DFT results

Cd2InGaGe2N6 in P1; r2SCAN; unit cell volume 316.3 Å³; number of formula units Z 2
Ag2Cu2Cl5 in P21/m; r2SCAN+rVV10; unit cell volume 374.4 Å³; number of formula units Z 2
ordered Ga0.25Al0.75N in P-43m; PBEsol; volume of the conventional unit cell (8 atoms) 85.72 Å³
tetragonal CsPbBr3; r2SCAN; unit cell volume 407.7 Å³; number of formula units Z 2
NaTlInCl3 in P21/m; r2SCAN+rVV10; unit cell volume (12 atoms) 326.2 Å³
InAl3As2Sb2 in Cm; PBEsol; volume of the conventional unit cell 435.3 Å³; number of formula units Z 2; volume per atom 27.21 Å³
MgCdZnS3 in P3m1; MACE-MPA-0 (machine-learned potential); unit-cell volume (Z = 1) 139.2 Å³; volume per atom 23.20 Å³
CaSn3S4 in Pm-3m; PBEsol; unit-cell volume (8 atoms) 187.4 Å³
LiLaAg2P2 in P-3m1; HSE06; volume of the conventional unit cell 112.7 Å³; number of atoms in the cell 6; volume per atom 18.79 Å³
MnHgF4 in I4/mcm; PBE+U; unit cell volume (24 atoms) 328.8 Å³
L12 TiIr3; PET-OMAD-S (machine-learned potential); conventional cell volume 56.23 Å³; number of atoms in the cell 4
ordered AlSb0.75P0.25 in P-43m; r2SCAN; conventional cell volume 216.1 Å³; number of atoms in the cell 8
CoRuAg in I4mm; PET-OMat-S (machine-learned potential); cell volume 84.77 Å³; number of formula units Z 2
SbTaO4 in Cmc21; MACE-MPA-0 (machine-learned potential); unit-cell volume 346.0 Å³; number of atoms in the cell 24
Hf2Ge in I4/mcm; r2SCAN; cell volume V (12 atoms) 230.4 Å³; volume per atom 19.20 Å³
KMg2InCl6 in P4/mmm; r2SCAN+rVV10; cell volume V 240.9 Å³; number of formula units Z 1
Ag5NBr2 in R-3m; PET-OMat-S (machine-learned potential); unit cell volume (hexagonal axes) 514.3 Å³; number of atoms in the cell 24
Hf8Pd11 in C2/m; r2SCAN; volume of the conventional unit cell 686.3 Å³; number of atoms in the cell 38
Th2Ge in I4/mcm; r2SCAN; unit cell volume 335.8 Å³; number of atoms in the cell 12
ScZnAlO4 in Imma; LDA; unit-cell volume (Z = 4) 289.3 Å³
RbKAs2F8 in C2; PBEsol; unit cell volume 434.7 Å³; number of formula units Z 2
WC-type NbN; PET-MAD-S 1.6 (machine-learned potential); volume of the unit cell (Z = 1) 21.92 Å³
AgZr6P3S6 in P-31m; r2SCAN; unit-cell volume (Z = 1) 339.0 Å³
ordered Mg0.2Zn0.8Se in R3m; PBEsol; cell volume V (hexagonal axes, 30 atoms) 694.4 Å³